DFT results

MACE-MPA-0+D3(BJ) (machine-learned potential) run on BiLaOSe2 (space group P4/nmm, no. 129) finished: unit cell volume (10 atoms) = 240.4 Å³
GGA-PBEsol run on Cd4Pb2S5Se (space group P3m1, no. 156) finished: unit cell volume = 336.8 Å³, number of formula units Z = 1
GGA-PBEsol run on Al2GaLuO6 (space group R3, no. 146) finished: unit cell volume (hexagonal axes, Z = 3) = 297.8 Å³
r²SCAN run on NiRhTa (space group Ama2, no. 40) finished: unit cell volume (Z = 4) = 168.6 Å³, volume per atom = 14.05 Å³